Computed values

crystal & symmetry & case & theory & remark & Sommerfeld coefficient γ [mJ/(mol K²)] \\
\hline
TiRuFe2 & P4/mmm & - & PBEsol+DMFT & not the ground state & 56.40 \\
tetragonal Co$_4$Hf$_3$V & P4/mmm & -1% biaxial strain in the (001) plane & PBEsol+DMFT & - & 38.472 \\